DFT (r2SCAN) gives Mn3InC (space group Pm-3m) a log-log slope of magnetic moment versus volume of 0.74 and a hydrostatic bulk modulus of 114 GPa.
DFT (r2SCAN) gives BaMg2Zn (space group Cmcm) a bulk resistivity times mean free path along the axis where the product is largest of 27.1 ×10⁻¹⁶ Ω m².
DFT (r2SCAN) gives ScTiGa (space group P4/nmm) a C_abs/V of a small sphere in water (400–700 nm) of 20 μm²/μm³ and a C_abs/V of a small sphere in water (700–1350 nm) of 4.6 μm²/μm³.
DFT (r2SCAN) predicts that the (100) surface of Mn6GeSi (space group P4/mmm) has a surface energy per unit area of 1.88 J/m2.
r2SCAN+rVV10 gives C26H32F2S2 (space group P-1) an E_above_hull of 114 meV atom⁻¹, a crystal binding energy relative to isolated atoms of 4.72 eV atom⁻¹ and a density ρ of 1.37 g/cc.
DFT (r2SCAN) gives the neutral cadmium vacancy (V_Cd) (site 3 of 7) in ordered Cd0.875Zn0.125S0.625Se0.375 (space group P3m1) (periodic cell with 48 atoms) (remark: doubtful: the moment doesn't fit the electron count, so bands are partly filled on this k-mesh) a total spin magnetic moment of the cell of 0.920 μ_B and a maximum local spin moment of 0.165 μ_B.
DFT (r2SCAN) gives RuAl5 (space group I4/mcm) a density of states at the Fermi energy of 0.42 per eV per atom.
HSE06 + spin-orbit coupling gives holes in defect chalcopyrite CdAl2Se4 (space group I-4) a Seebeck coefficient at 600 K and a carrier concentration of 1e+18 cm⁻³ of 734 μV/K, a Seebeck coefficient at 600 K and a carrier concentration of 1e+19 cm⁻³ of 536 μV/K, a Seebeck coefficient at 600 K and a carrier concentration of 1e+20 cm⁻³ of 340 μV/K and a Seebeck coefficient at 600 K and a carrier concentration of 1e+21 cm⁻³ of 160 μV/K.
DFT (r2SCAN) gives Ag3P11 (space group Cm) (at a temperature of 600 K) an intragranular κ_lat along the a axis (grain size 100 nm) of 0.95 W/(m K), a κ_L ∥ b (within one 100 nm grain) of 0.75 W/(m K) and a κ_L along c in a single 100 nm grain of 0.63 W/(m K).
r2SCAN+rVV10 gives Sr2P7Cl (space group C2/c) an average Bader volume per Sr atom of 19.6 Å³, an average Bader volume per P atom of 24.4 Å³ and an average Bader volume per Cl atom of 31.9 Å³.
DFT (r2SCAN) predicts that Sc3Pd3Ge2Si (space group P-62m) has a formation energy per atom of -1.00 eV atom⁻¹.
DFT (r2SCAN) predicts that Ni3SiP (space group Pmc2_1) has a C_abs/V of a small sphere in water (400–700 nm) of 17 μm²/μm³ and a C_abs/V of a small sphere in water (700–1350 nm) of 5.4 μm²/μm³.
SevenNet-0 (machine-learned potential) predicts that Ba2AlSi (space group Amm2) has a minimum optical phonon frequency ω_min at the Γ point (imaginary modes negative) of 41.84 cm⁻¹.
r2SCAN+U predicts that Cs3SrV2F9 (space group P-3m1) has a 5p-projected electron count per Cs site in the occupied bands of 5.9, a centre of gravity of the occupied Cs 5p states with respect to the top of the valence band of -8.92 eV, a 3d-projected electron count per V site in the occupied bands of 3.4, a centre of gravity of the occupied V 3d states with respect to the top of the valence band of -0.68 eV, a 2p-projected electron count per F site in the occupied bands of 5.8 and a centre of gravity of the occupied F 2p states with respect to the top of the valence band of -5.55 eV.
r2SCAN+rVV10 gives In(IO3)2(OH)·H2O (space group P-1) an E_above_hull of 6 meV atom⁻¹, a crystal binding energy relative to isolated atoms of 3.39 eV atom⁻¹, a density ρ of 4.76 g/cc and an E_form (SOC) of -0.858 eV atom⁻¹.
DFT (r2SCAN) predicts that NbNi4B2 (space group Cmmm) has a 450 nm reflectance of 55 %, a 550 nm reflectance of 63 %, a 633 nm reflectance of 64 % and a 650 nm reflectance of 64 %.
r2SCAN with HSE06 band edges gives InAs(110) covered by Gd3Si5 (remark: this method failed a lab check: a barrier's change between two contacts on one III–V crystal; this method failed a lab check: a barrier's change between two nitrides or other such compounds on Si or Ge; 4f levels left out) a Schottky barrier height for electrons of -0.787 eV and a Schottky barrier height for holes of 1.04 eV.
r2SCAN shifted to the HSE06 gap gives alpha-P3N5 (space group C2/c) a photon energy hν at the 1 per micron onset of direct absorption of 5.35 eV, a calculated absorption threshold measured from the band-gap energy of 0.29 eV, a photon energy hν at the 10 per micron onset of direct absorption of 6.09 eV, an α_dir(589 nm) of 0.00 per μm and an ideal solar conversion efficiency of a 0.5 micron thick PV cell without phonon-assisted absorption of 0.0 %.
DFT (r2SCAN) gives bonattite (CuSO4·3H2O) a formation energy per atom of -1.14 eV atom⁻¹. When it is measured, the formation enthalpy is -1684.3 kJ/mol for CuSO4(H2O)3 (bonattite, 298.15 K).
hybrid DFT (HSE06) gives ScPb2TaO6 (space group P4/mmm) (under an applied pressure of 16 GPa) a calculated bandgap of 2.95 eV.
DFT (r2SCAN) gives Na3Pb2US6 (space group C2/m) an effective mass of holes in the a direction of 20 m_0 and a hole effective mass along [010] of 20 m_0.
DFT (r2SCAN) gives AlF3 (space group Cmcm) a formation energy per atom of -3.86 eV atom⁻¹. Experiment gives AlF3 (R-3c) a formation enthalpy of -1510.4 kJ/mol, or -3.9136 eV/atom (single crystal, 298.15 K, fluorine combustion calorimetry).
r2SCAN+rVV10 predicts that Fe2P-type BaI2 has a ⟨q_Bader⟩(Ba) of 1.52 e and a ⟨q_Bader⟩(I) of -0.76 e.
r2SCAN+rVV10 gives Fr5AgCl4 (space group I4/mmm) an E_above_hull of 102 meV atom⁻¹, a density ρ of 4.98 g/cc and an E_form (SOC) of -1.713 eV atom⁻¹.